## LiMnBi (P4/nmm)
TASK results
largest spin moment on one atom: 4.381 μB

## C12H11Cl3CoN6 (P-1), at 1 GPa
LDA results
largest spin moment on one atom: 2.465 μB

## Li2Co2TeO6 (C2/m)
PBE+U results
largest spin moment on one atom: 2.710 μB

## VWSe2Te2 (P-6m2)
r2SCAN+rVV10 results
largest spin moment on one atom: 1.135 μB